Within r2SCAN+U, Na3Sc2MoO6 [C2/m, no. 12] is found to have a Mo quadrupolar coupling magnitude of 1.01 MHz and a highest-frequency Mo NQR line of 0.304 MHz.
Ti3Os3SiP2 [P-62m, no. 189] was studied in r2SCAN+rVV10, where its bulk elastic modulus equals 257 GPa.
Electrons in Ba2GeS4 [P21/m] was studied in HSE06 + spin-orbit coupling, where its thermoelectric power at 300 K and a carrier density of 1e+18 cm⁻³ equals -538 uV/K, its thermoelectric power at 300 K and a carrier density of 1e+19 cm⁻³ equals -342 uV/K, its thermoelectric power at 300 K and a carrier density of 1e+20 cm⁻³ equals -159 uV/K and its thermoelectric power at 300 K and a carrier density of 1e+21 cm⁻³ equals -32 uV/K.
Within r2SCAN with independent particles and HSE06's gap, at long wavelengths, TlZnScSe3 [R3m, no. 160] (gap: HSE06, wavelength: 589, thickness: 500) is found to have a n(0) (IPA) of 2.78 and a long-wavelength birefringence in the independent-particle approximation of 0.116.